Computed values

Within HSE06 hybrid DFT, RbK2ScCl6 (rubidium potassium scandium chloride) in R-3 is found to have a volume of the unit cell (hexagonal axes) of 984.5 Å³ and a number of formula units Z of 3.
thallium bismuth ditelluride in R-3m was studied in r2SCAN+rVV10, where its unit cell volume (hexagonal axes) equals 418.1 Å³ and its number of atoms in the cell equals 12.
Within r2SCAN+rVV10, TeSe2 in C2 is found to have a volume of the unit cell (6 atoms) of 172.9 Å³ and a volume per atom of 28.82 Å³.
YbCo6Ge6 in P6/mmm was studied in r2SCAN meta-GGA, where its cell volume (Z = 1) equals 174.2 Å³.